DFT results

MnAgZn<sub>2</sub> [Fm-3m, cubic]; DFT (r2SCAN); R(450 nm): 37 %; R(550 nm): 44 %; R(633 nm): 69 %; R(650 nm): 72 %
ZrRhPdIn [F-43m]; DFT (r2SCAN); R(450 nm): 48 %; R(550 nm): 44 %; R(633 nm): 39 %; R(650 nm): 39 %
TaNiIr [Cmcm]; DFT (r2SCAN); R(450 nm): 53 %; R(550 nm): 51 %; R(633 nm): 52 %; R(650 nm): 53 %
Cu<sub>2</sub>ZrTe<sub>2</sub>Se [C2/m, monoclinic]; DFT (r2SCAN); R(450 nm): 39 %; R(550 nm): 38 %; R(633 nm): 36 %; R(650 nm): 36 %
Ti<sub>8</sub>C<sub>2</sub>N<sub>3</sub> [C2/m, monoclinic]; DFT (r2SCAN); R(450 nm): 46 %; R(550 nm): 52 %; R(633 nm): 53 %; R(650 nm): 53 %
FeIrAl<sub>2</sub> [P4/mmm, tetragonal]; DFT (r2SCAN); R(450 nm): 42 %; R(550 nm): 47 %; R(633 nm): 53 %; R(650 nm): 53 %
Zr3Pd2N [Cmmm]; DFT (r2SCAN); R(450 nm): 50 %; R(550 nm): 49 %; R(633 nm): 51 %; R(650 nm): 52 %
YZr<sub>3</sub>Ru<sub>4</sub> [R-3m, rhombohedral]; DFT (r2SCAN); R(450 nm): 47 %; R(550 nm): 47 %; R(633 nm): 53 %; R(650 nm): 54 %
Mg<sub>4</sub>Zn<sub>2</sub>In<sub>5</sub> [P2/m, monoclinic]; DFT (r2SCAN); R(450 nm): 81 %; R(550 nm): 85 %; R(633 nm): 87 %; R(650 nm): 88 %
MgPtAuZn [I-4m2]; DFT (r2SCAN); R(450 nm): 54 %; R(550 nm): 55 %; R(633 nm): 68 %; R(650 nm): 69 %
tetragonal NdFe2Ge2 [No. 139]; DFT (r2SCAN); R(450 nm): 40 %; R(550 nm): 44 %; R(633 nm): 48 %; R(650 nm): 49 %
NbSn2 [Fddd]; DFT (r2SCAN); R(450 nm): 49 %; R(550 nm): 50 %; R(633 nm): 50 %; R(650 nm): 50 %
ScNiIrSi<sub>3</sub> [I4/mmm, tetragonal]; DFT (r2SCAN); R(450 nm): 47 %; R(550 nm): 47 %; R(633 nm): 46 %; R(650 nm): 47 %
thallium [P6<sub>3</sub>/mmc, hexagonal]; DFT (r2SCAN); R(450 nm): 82 %; R(550 nm): 77 %; R(633 nm): 78 %; R(650 nm): 78 %
L21 GdAu<sub>2</sub>In; DFT (r2SCAN); R(450 nm): 48 %; R(550 nm): 68 %; R(633 nm): 67 %; R(650 nm): 70 %
Ni<sub>5</sub>Cu<sub>3</sub>Zn<sub>3</sub> [P1, triclinic]; DFT (r2SCAN); R(450 nm): 54 %; R(550 nm): 58 %; R(633 nm): 61 %; R(650 nm): 62 %
Ba<sub>2</sub>CaAu<sub>4</sub>Ge<sub>3</sub> [P-4m2, tetragonal]; DFT (r2SCAN); R(450 nm): 53 %; R(550 nm): 55 %; R(633 nm): 53 %; R(650 nm): 52 %
Mg3Ni2CuIn3 [P-62m]; DFT (r2SCAN); R(450 nm): 63 %; R(550 nm): 59 %; R(633 nm): 57 %; R(650 nm): 56 %
MgPd<sub>5</sub>Ga<sub>2</sub> [I4/mmm, tetragonal]; DFT (r2SCAN); R(450 nm): 59 %; R(550 nm): 67 %; R(633 nm): 67 %; R(650 nm): 67 %
NbPd<sub>12</sub>Al<sub>3</sub> [P4/mmm, tetragonal]; DFT (r2SCAN); R(450 nm): 58 %; R(550 nm): 64 %; R(633 nm): 64 %; R(650 nm): 64 %
Pd<sub>2</sub>CuGa<sub>8</sub> [C2/m, monoclinic]; DFT (r2SCAN); R(450 nm): 70 %; R(550 nm): 69 %; R(633 nm): 70 %; R(650 nm): 69 %
Rh<sub>8</sub>SbTe<sub>2</sub> [Immm, orthorhombic]; DFT (r2SCAN); R(450 nm): 60 %; R(550 nm): 65 %; R(633 nm): 65 %; R(650 nm): 65 %
Nb<sub>4</sub>NiC<sub>2</sub> [Cmcm, orthorhombic]; DFT (r2SCAN); R(450 nm): 49 %; R(550 nm): 51 %; R(633 nm): 54 %; R(650 nm): 54 %
Ti<sub>5</sub>Si<sub>3</sub>B [P6<sub>3</sub>/mcm, hexagonal]; DFT (r2SCAN); R(450 nm): 48 %; R(550 nm): 51 %; R(633 nm): 51 %; R(650 nm): 51 %